Computed values

r2SCAN predicts that tetragonal Hf2NiPtCu2Al2 (P-4m2, No. 115) has a lightness (L*) of 71, a CIELAB red-green coordinate a* of 6, a colour coordinate b* of 2 and a C* (CIELAB color) of 6.